Simulation summary

- rhombohedral B$_{3}$AlAsSb$_{3}$ [R3m]: DFT (PBEsol) volume of the unit cell (hexagonal axes) 457.8 Å³, number of atoms in the cell 24
- monoclinic Al$_{2}$VO$_{4}$ [C2/m]: r2SCAN+U volume of the unit cell (Z = 8) 539.8 Å³